r2SCAN+rVV10 run on Au1 In1 Mg2 (P4/mmm, #123) finished: volume of the conventional unit cell = 77.25 Å³, number of formula units Z = 1
HSE06 run on Ti4ZnInN2 (P-6m2) finished: volume of the unit cell (8 atoms) = 108.6 Å³
rVV10 run on C10H12N2O4 (P-1) finished: volume of the unit cell = 241.5 Å³, number of formula units Z = 1, volume per atom = 8.627 Å³
PBEsol run on lithium cyanide (LiCN) (Pnma, #62) finished: cell volume (12 atoms) = 208.6 Å³, volume per atom = 17.39 Å³
HSE06 run on double perovskite La2NiRuO6 finished: volume of the conventional unit cell = 245.8 Å³, number of atoms in the cell = 20, volume per atom = 12.29 Å³
r2SCAN+rVV10 run on As2 Cs1 Na1 Pd1 (Cmcm, #63) finished: unit cell volume = 532.8 Å³, number of atoms in the cell = 20
r2SCAN run on strontium peroxide (SrO2) (Pnma, #62) finished: unit cell volume (Z = 4) = 182.4 Å³, volume per atom = 15.20 Å³
MACE-MPA-0 (machine-learned potential) run on Al1 Pd2 Sb1 Ti2 (I-42d, #122) finished: unit-cell volume (Z = 4) = 452.6 Å³
r2SCAN+rVV10 run on Au1 Ge1 Te1 (P1, #1) finished: cell volume = 160.1 Å³, number of atoms in the cell = 6
r2SCAN run on Al2 As1 Sb1 (Pmn21, #31) finished: unit cell volume (8 atoms) = 208.3 Å³
r2SCAN run on Sr2Hf3S8 (C2/m) finished: conventional cell volume (Z = 2) = 665.4 Å³
PBEsol run on TeO3 (P6322) finished: unit cell volume (Z = 2) = 89.73 Å³
r2SCAN run on Pd5 V1 (Cmmm, #65) finished: cell volume (12 atoms) = 175.9 Å³, volume per atom = 14.65 Å³
r2SCAN+rVV10 run on MnBe2P2 (I-42d) finished: volume of the conventional unit cell = 282.8 Å³, number of formula units Z = 4
LDA run on auricupride (Cu3Au) finished: unit cell volume (Z = 1) = 49.48 Å³
r2SCAN run on RbTiF4 (P4/nmm) finished: cell volume = 378.7 Å³, number of formula units Z = 4, volume per atom = 15.78 Å³